Cd3PCl3 (Pm) by BEEF-vdW -> m$_{h}$* (harmonic average over directions) 0.358 m_e
CuAu6In2 (P42/mnm) by r2SCAN -> nearest-neighbour bond length d(Cu–Au) 2.77 Å, nearest-neighbour bond length d(Au–In) 2.85 Å
Ag$_{5}$Au$_{5}$Pt$_{2}$ (C2/m, #12) by r2SCAN -> mean imaginary dielectric constant ε₂ due to interband transitions at wavelengths of 800 to 2500 nm 39
Ir$_{4}$Mg$_{3}$Nb (P4/mmm, #123) by r2SCAN -> V/N 15.0 A^3/atom
GdTbCu2O2Te2 (P4mm) by r2SCAN -> V/N 18.8 A^3/atom
IrYZr (Pnma, #62) by r2SCAN -> calculated energy band gap 0.00 eV
GaPtSc (P-6m2, #187) by HSE06 -> C13 79.39 GPa, C33 101.0 GPa, C44 41.81 GPa, Hill-averaged Poisson ratio 0.333, polycrystalline longitudinal elastic wave velocity v$_{l}$ 4.223 km/s, S-wave velocity of the polycrystalline material 2.112 km/s
NbVGaC (P-3m1) by r2SCAN -> imaginary part of the interband dielectric function at 3 eV 19, imaginary part of the interband dielectric function at 5 eV 15
Ni$_{4}$SnZr (F-43m, #216), same cell size and shape as ZrNi$_{4}$Zn by HSE12+SOC -> calculated energy band gap 0.00 eV
Nb$_{2}$O$_{11}$W$_{2}$ (R-3m, #166) by HSE06+D3 -> calculated energy band gap 3.72 eV
FeB2 (Pnma) by r2SCAN -> shear modulus G 255 GPa, Young's modulus (Y) 608 GPa
SrMgSi (Pnma) by r2SCAN -> mean vibrational wavenumber of the Sr sublattice 108 cm⁻¹, mean vibrational wavenumber of the Mg sublattice 211 cm⁻¹, mean vibrational wavenumber of the Si sublattice 214 cm⁻¹
AuCrTi$_{2}$ (P4/mmm, #123) by r2SCAN -> bare plasma frequency ω$_{pl}$ 4.57 eV, Fermi velocity v$_{F}$ (rms) 3.91 ×10⁵ m/s, product of resistivity and mean free path 9.94 ×10⁻¹⁶ Ω m², plasma frequency along the direction where it is lowest 4.36 eV, ħω_p (max) 4.68 eV, ρλ along the most favorable axis 9.75 ×10⁻¹⁶ Ω m²
rock-salt KH (110) deposited on tetragonal CuInS$_{2}$ (110) by r²SCAN+rVV10 -> W$_{sep}$ 1.18 J/m2, closest atomic contact across the interface 1.62 Å, interfacial dipole -3.29 eV
S$_{4}$Y$_{2}$Zn (Fd-3m, #227) by HSE06 -> calculated minimum direct band gap 1.62 eV, calculated band gap including spin-orbit coupling 1.58 eV
WMoRuNi (Pmm2) by PBEsol -> a-axis lattice constant 2.738 Å, length of lattice vector b 4.304 Å, c 4.652 Å, mass per unit volume 13.32 g/cm^3, average nearest-neighbour interatomic distance 2.636 Å
CaCu5-type Ir$_{5}$Th by r2SCAN -> reflectivity at 450 nm 57 %, reflectivity at 550 nm 64 %, reflectivity at 633 nm 70 %, reflectivity at 650 nm 70 %
Mg11Pd4In9 (Cmmm) by r2SCAN -> 4d-projected local density of states at the Fermi level per eV per palladium atom 0.11, 5s-projected local density of states at the Fermi level per eV per indium atom 0.098, 5p-projected local density of states at the Fermi level per eV per indium atom 0.43
indium disilicate (In$_{2}$Si$_{2}$O$_{7}$) (C2/m, #12), In$_\text{Si}$, at the defect's most favorable μ limit by r²SCAN with HSE06 band edges -> ΔE$_{f}$(q = +1) with the Fermi energy at the VBM 3.72 eV, ΔE$_{f}$(q = 0) with the Fermi energy at the VBM 4.04 eV, ΔE$_{f}$(q = -1) with the Fermi energy at the VBM 5.50 eV
CuScZn (P-62m, #189) by r2SCAN -> imaginary part of the interband dielectric function at 3 eV 8.5, imaginary part of the interband dielectric function at 5 eV 9.7
calcium orthogermanate (Ca$_{2}$GeO$_{4}$) (Pnma, #62), H$_\text{i}$ by HSE06 -> transition level (1+/1−) above E$_{v}$ 4.14 eV, transition level (1+/1−) below E$_{c}$ 1.34 eV
Cl$_{6}$GaTi (R-3, #148) by PBEsol -> C33 75.89 GPa, C44 32.10 GPa, Hill-averaged Poisson ratio 0.170, polycrystalline longitudinal elastic wave velocity v$_{l}$ 4.463 km/s, S-wave velocity of the polycrystalline material 2.813 km/s, θ$_{D}$ from elastic constants 331.4 K
bcc tantalum, neutral V$_\text{Ta}$, Ta-rich conditions by r2SCAN -> energy of formation with atoms fixed at their unrelaxed positions 3.75 eV, Δμ$_{tot}$ 0.0 μ_B
AlC$_{3}$S$_{6}$Ta$_{6}$ (C2/m, #12) by r2SCAN -> imaginary part of the interband dielectric function at 3 eV 13, imaginary part of the interband dielectric function at 5 eV 10